Simulation summary

Formula, Space group, System, Theory, Remark, Result, measured
La2Cu4Ga3Ge (lanthanum copper gallium germanide), P-4m2, -, r2SCAN, -, E_above_hull 49 meV/atom; atomisation energy per atom 4.07 eV/atom; density of states at the Fermi level 0.49 per eV per atom; unrenormalized Sommerfeld coefficient γ_0 11.5 mJ/(mol K²); crystallographic density D_x 7.39 g/cm^3, -
Ti-Ni-Zn compound Ti4Ni5Zn, P4/mmm, -, r2SCAN, -, E_above_hull 70 meV/atom; atomisation energy per atom 4.69 eV/atom; density of states at the Fermi level 1.08 per eV per atom; unrenormalized Sommerfeld coefficient γ_0 25.5 mJ/(mol K²); crystallographic density D_x 7.03 g/cm^3, -
PbVS3, Cmc21, on the lattice of BaVS3, PBEsol+DMFT, -, Sommerfeld coefficient γ 29.235 mJ/(mol K²), -
Ge3HfO8, P2/m, -, r2SCAN, -, lowest optical-branch frequency at the BZ center (negative for an imaginary mode) 117.2 cm^-1; orientation-averaged linear thermal expansion coefficient α_L(300 K) 4.051 ppm/K; Grüneisen constant γ at 300 K 1.025; constant-pressure heat capacity at 300 K 212.5 J/(mol K); third-law entropy at 298.15 K 186.6 J/(mol K), -
cubic CaF2, -, -, PBEsol, -, orientation-averaged linear thermal expansion coefficient α_L(300 K) 18.27 ppm/K; Grüneisen constant γ at 300 K 1.760; constant-pressure heat capacity at 300 K 67.53 J/(mol K); third-law entropy at 298.15 K 68.76 J/(mol K), "linear thermal expansion coefficient = 19 10⁻⁶/K (approximate), Grüneisen parameter = 1.839 (fluorite, 295.5 K, pulse ultrasonic), heat capacity = 66.9 J/(mol K) (fluorite, single crystal, 296.5 K), standard entropy = 68.87 J/(mol K) (fluorite, 298 K)"
Cu-Ga compound Cu3Ga, Imm2, -, r2SCAN, -, E_above_hull 32 meV/atom; atomisation energy per atom 3.70 eV/atom; density of states at the Fermi level 0.26 per eV per atom; unrenormalized Sommerfeld coefficient γ_0 2.44 mJ/(mol K²); crystallographic density D_x 8.86 g/cm^3, -
Ti-Mo-Mn compound Ti5MoMn6, Immm, -, r2SCAN, -, atomisation energy per atom 4.13 eV/atom; density of states at the Fermi level 0.73 per eV per atom; unrenormalized Sommerfeld coefficient γ_0 20.6 mJ/(mol K²); crystallographic density D_x 6.89 g/cm^3, -
Rh-Pt compound RhPt, P4/nmm, -, r2SCAN, -, lowest optical-branch frequency at the BZ center (negative for an imaginary mode) 83.72 cm^-1; orientation-averaged linear thermal expansion coefficient α_L(300 K) 8.490 ppm/K; Grüneisen constant γ at 300 K 2.482; constant-pressure heat capacity at 300 K 50.68 J/(mol K); third-law entropy at 298.15 K 73.28 J/(mol K), -
a-Sb8Sn13Te79, -, -, r2SCAN+rVV10, a learned potential made the glass, phonon entropy S_ph (T = 300 K) 6.22 k_B per atom; zero-point vibrational energy 15.9 meV/atom, -
Ca6Au5As (calcium gold arsenide), Immm, -, r2SCAN, -, E_above_hull 46 meV/atom; atomisation energy per atom 3.62 eV/atom; density of states at the Fermi level 0.41 per eV per atom; unrenormalized Sommerfeld coefficient γ_0 11.8 mJ/(mol K²); crystallographic density D_x 7.65 g/cm^3; formation energy per atom including spin-orbit coupling -0.907 eV/atom, -
Al2SnO4 (aluminum tin oxide), Ama2, -, r2SCAN, -, lattice vibrational entropy at 50 K 10.5 J/(mol K); lattice vibrational entropy at 100 K 35.0 J/(mol K); lattice vibrational entropy at 200 K 84.7 J/(mol K); lattice vibrational entropy at 298 K 127.4 J/(mol K); lattice vibrational entropy at 600 K 226.8 J/(mol K); lattice vibrational entropy at 1000 K 310.1 J/(mol K), -
Au3Mg70Zn27 metallic glass, -, -, r2SCAN, a learned potential made the glass, density of states at the Fermi level 0.35 per eV per atom; Sommerfeld constant from the bare density of states 1.00 ×10⁻⁴ k_B/K per atom, -
Fe2TiTe3, P21/m, -, r2SCAN+rVV10, -, E_above_hull 53 meV/atom; atomisation energy per atom 4.11 eV/atom; density of states at the Fermi level 0.22 per eV per atom; unrenormalized Sommerfeld coefficient γ_0 3.12 mJ/(mol K²); crystallographic density D_x 6.16 g/cm^3; formation energy per atom including spin-orbit coupling -0.389 eV/atom, -
TiGeSi, Fdd2, "double counting: fixed, bands: pbesol, kelvin: 600", PBEsol+DMFT at 600 K with a fixed double counting, -, magnetic-ion share of the DMFT DOS at the gap edge where that share is smaller (0 if gapless or if a wide band sets the gap) 0.00 %; electronic heat capacity coefficient by DMFT 3.09 mJ/(mol K²), -
amorphous Zn53Hf17Sn16In14 oxide, -, -, r2SCAN+rVV10, a learned potential made the glass, phonon entropy S_ph (T = 300 K) 2.66 k_B per atom; zero-point vibrational energy 61.4 meV/atom, -
C3H3F3NNaO3S, Pnma, -, r2SCAN+rVV10, -, constant-volume heat capacity at 50 K 66 J/(mol K); constant-volume heat capacity at 100 K 118 J/(mol K); constant-volume heat capacity at 200 K 177 J/(mol K); constant-volume heat capacity at 298 K 214 J/(mol K); constant-volume heat capacity at 600 K 284 J/(mol K); constant-volume heat capacity at 1000 K 324 J/(mol K), -
Na4Hf2Ge3O12, R-3c, -, r2SCAN, -, lattice vibrational entropy at 50 K 48 J/(mol K); lattice vibrational entropy at 100 K 153 J/(mol K); lattice vibrational entropy at 200 K 346 J/(mol K); lattice vibrational entropy at 298 K 496 J/(mol K); lattice vibrational entropy at 600 K 813 J/(mol K); lattice vibrational entropy at 1000 K 1067 J/(mol K), -
HfSiSe, P4/nmm, -, r2SCAN, -, E_above_hull 0.0 meV/atom; atomisation energy per atom 5.62 eV/atom; density of states at the Fermi level 0.17 per eV per atom; unrenormalized Sommerfeld coefficient γ_0 1.17 mJ/(mol K²); crystallographic density D_x 8.20 g/cm^3; formation energy per atom including spin-orbit coupling -1.096 eV/atom, "density = 8.65 g/cm³ (tetragonal, X-ray density)"
Sc2Te3, C2/c, -, PBEsol, -, lowest optical-branch frequency at the BZ center (negative for an imaginary mode) 42.27 cm^-1; orientation-averaged linear thermal expansion coefficient α_L(300 K) 13.07 ppm/K; Grüneisen constant γ at 300 K 1.151; constant-pressure heat capacity at 300 K 121.95 J/(mol K); third-law entropy at 298.15 K 202.75 J/(mol K), -
Sr-Mg-Ir-Zn compound SrMgIrZn, R3m, -, r2SCAN, -, E_above_hull 87 meV/atom; atomisation energy per atom 3.32 eV/atom; density of states at the Fermi level 0.48 per eV per atom; unrenormalized Sommerfeld coefficient γ_0 4.52 mJ/(mol K²); crystallographic density D_x 6.49 g/cm^3; formation energy per atom including spin-orbit coupling -0.273 eV/atom, -
La4Pd3Sb8, P-4m2, -, r2SCAN+rVV10, -, E_above_hull 24 meV/atom; atomisation energy per atom 4.50 eV/atom; density of states at the Fermi level 0.63 per eV per atom; unrenormalized Sommerfeld coefficient γ_0 22.5 mJ/(mol K²); crystallographic density D_x 7.60 g/cm^3; formation energy per atom including spin-orbit coupling -0.990 eV/atom, -
MgTi2O4 (magnesium titanium oxide), I41/a, -, r2SCAN+U, -, average atomic volume at 300 K 11.34 Å³/atom; mass density at 300 K 3.85 g/cm^3; bulk modulus without zero-point or thermal effects 162 GPa; K(T = 0 K) 158 GPa; K(T = 300 K) 157 GPa; C_p(300 K) 132.3 J/(mol K), "MgTi2O4 (spinel, Fd-3m): density = 4.05 g/cm³ (pycnometry)"
AuBiOS, C2/m, -, r2SCAN, -, E_above_hull 29 meV/atom; atomisation energy per atom 3.56 eV/atom; density of states at the Fermi level 0.008 per eV per atom; unrenormalized Sommerfeld coefficient γ_0 0.08 mJ/(mol K²); crystallographic density D_x 10.07 g/cm^3; formation energy per atom including spin-orbit coupling -0.574 eV/atom, -
Gd2YIrAu2In3, Amm2, -, r2SCAN, -, E_above_hull 0.0 meV/atom; atomisation energy per atom 4.53 eV/atom; density of states at the Fermi level 0.57 per eV per atom; unrenormalized Sommerfeld coefficient γ_0 12.06 mJ/(mol K²); crystallographic density D_x 10.88 g/cm^3; formation energy per atom including spin-orbit coupling -0.849 eV/atom, -
Mn2FeC (manganese iron carbide), P21/c, -, r2SCAN, -, E_above_hull 121 meV/atom; atomisation energy per atom 4.62 eV/atom; density of states at the Fermi level 0.49 per eV per atom; unrenormalized Sommerfeld coefficient γ_0 4.64 mJ/(mol K²); crystallographic density D_x 7.16 g/cm^3, -
SrCo2Ge2 (strontium cobalt germanide), I4/mmm, -, r2SCAN, -, constant-volume heat capacity at 50 K 33.5 J/(mol K); constant-volume heat capacity at 100 K 77.5 J/(mol K); constant-volume heat capacity at 200 K 108.5 J/(mol K); constant-volume heat capacity at 298 K 117.0 J/(mol K); constant-volume heat capacity at 600 K 122.5 J/(mol K); constant-volume heat capacity at 1000 K 124.0 J/(mol K), -
CuAu-type InCuTe2, -, -, r2SCAN+rVV10, -, lattice vibrational entropy at 50 K 31.2 J/(mol K); lattice vibrational entropy at 100 K 74.4 J/(mol K); lattice vibrational entropy at 200 K 134.4 J/(mol K); lattice vibrational entropy at 298 K 172.4 J/(mol K); lattice vibrational entropy at 600 K 240.8 J/(mol K); lattice vibrational entropy at 1000 K 291.6 J/(mol K), "InCuTe2 (I-42d): standard entropy = 180.8 J/(mol K) (298 K, integrated from measured Cp, low-temperature calorimetry)"
Ti4N (titanium nitride), Pm-3m, -, PBEsol+DMFT, -, Sommerfeld coefficient γ 15.080 mJ/(mol K²), -
CrRh4, I4/m, -, PBEsol+DMFT, -, Sommerfeld coefficient γ 32.360 mJ/(mol K²), -
Y8Bi3Sb3, C2, -, r2SCAN+rVV10, -, E_above_hull 46 meV/atom; atomisation energy per atom 4.71 eV/atom; density of states at the Fermi level 0.47 per eV per atom; unrenormalized Sommerfeld coefficient γ_0 15.7 mJ/(mol K²); crystallographic density D_x 7.09 g/cm^3; formation energy per atom including spin-orbit coupling -1.068 eV/atom, -
L21-AlTiNi2, -, -, r2SCAN, -, constant-volume heat capacity at 50 K 20.8 J/(mol K); constant-volume heat capacity at 100 K 52.8 J/(mol K); constant-volume heat capacity at 200 K 82.0 J/(mol K); constant-volume heat capacity at 298 K 90.8 J/(mol K); constant-volume heat capacity at 600 K 97.6 J/(mol K); constant-volume heat capacity at 1000 K 98.8 J/(mol K), -
Ir-Rh compound IrRh3, Pm-3m, "(111) facet, 4.4 Å thick layer", PBEsol+DMFT, -, Sommerfeld coefficient γ 19.860 mJ/(mol K²), -